{"formula": "tetragonal MgBaO2", "sg": "P4/nmm, #129", "xc": "PBEsol", "unit cell volume [Å³]": 118.8, "number of formula units Z": 2}
{"formula": "orthorhombic Al2Co3Ge2", "sg": "Immm, #71", "xc": "HSE03", "unit-cell volume [Å³]": 175.3, "number of formula units Z": 2}
{"formula": "Ag2HgGeTe2S2", "sg": "C2", "xc": "vdW-DF", "unit cell volume (Z = 2) [Å³]": 466.7}
{"formula": "orthorhombic PbSnLi8O8", "sg": "Amm2, #38", "xc": "PBEsol", "unit cell volume (Z = 2) [Å³]": 385.4}
{"formula": "orthorhombic HgCu2GeSe3Te", "sg": "Aem2, #39", "xc": "r2SCAN", "cell volume [Å³]": 785.6, "number of atoms in the cell": 32}
{"formula": "rhombohedral ScSbSe2Te", "sg": "R3m, #160", "xc": "LDA", "unit cell volume (hexagonal axes, 15 atoms) [Å³]": 390.9}
{"formula": "1T-SnSe2", "sg": "P-3m1, #164", "xc": "PBE+D3(BJ)", "unit cell volume (3 atoms) [Å³]": 76.72}
{"formula": "WPtRh", "sg": "I4mm", "xc": "r2SCAN+rVV10", "unit cell volume (Z = 2) [Å³]": 88.39}
{"formula": "BaSr7Pb2Te10", "sg": "Amm2", "xc": "PBEsol", "unit cell volume [Å³]": 1449, "number of formula units Z": 2, "volume per atom [Å³]": 36.22}
{"formula": "rhombohedral InLuSe2", "sg": "R-3m, #166", "xc": "r2SCAN+rVV10", "unit cell volume (hexagonal axes, 12 atoms) [Å³]": 322.8}
{"formula": "tetragonal AlNi2Li", "sg": "P4/mmm, #123", "xc": "r2SCAN+rVV10", "unit cell volume [Å³]": 44.30, "number of atoms in the cell": 4}
{"formula": "orthorhombic HgLuCsTe3", "sg": "Cmcm, #63", "xc": "r2SCAN+rVV10", "unit-cell volume (24 atoms) [Å³]": 860.2}